| formula | space group | method | result |
|---|---|---|---|
| Ba5Sb8S17 | C2/c | r2SCAN+rVV10 shifted to the HSE06 gap | n(589 nm) at 45° from c 2.71; RI at 589 nm (along b) 3.18; index of refraction at 589 nm along a principal axis tilted 30° from a 3.30 |
| Ba$_{2}$CuBr$_{6}$ | No. 14 | r2SCAN+rVV10 shifted to the HSE06 gap | RI at 589 nm (along b) 1.99; index of refraction at 589 nm along a principal axis tilted 17° from a 2.11; n(589 nm) at 17° from c 2.27 |
| Na4PuMo4O16 | I41/a | r2SCAN shifted to the HSE06 gap | refractive index for 589 nm light polarised normal to the c axis 1.95; refractive index along the c axis at 589 nm 1.94 |
| TlScSnS$_{3}$ | No. 63 | r2SCAN+rVV10 shifted to the HSE06 gap | index of refraction for a-polarized light (589 nm) 3.24; RI at 589 nm (along b) 3.23; refractive index along the c axis at 589 nm 3.25 |
| MgCdPtO$_{4}$ | No. 74 | r2SCAN shifted to the HSE06 gap | index of refraction for a-polarized light (589 nm) 2.14; RI at 589 nm (along b) 2.36; refractive index along the c axis at 589 nm 2.26 |
| InCmS$_{3}$ | No. 26 | r2SCAN shifted to the HSE06 gap | index of refraction for a-polarized light (589 nm) 2.85; RI at 589 nm (along b) 2.96; refractive index along the c axis at 589 nm 2.95 |
| Tl$_{2}$PbSiO$_{4}$ | No. 31 | r2SCAN+rVV10 shifted to the HSE06 gap | index of refraction for a-polarized light (589 nm) 2.42; RI at 589 nm (along b) 2.34; refractive index along the c axis at 589 nm 2.38 |
| Li$_{4}$TaVO$_{6}$ | No. 5 | r2SCAN+U shifted to the HSE06 gap | refractive index along the c axis at 589 nm 1.91; 589 nm index of refraction with vibration direction approximately normal to (100) 2.02; refractive index at 589 nm in a direction 3° from the b axis 2.04 |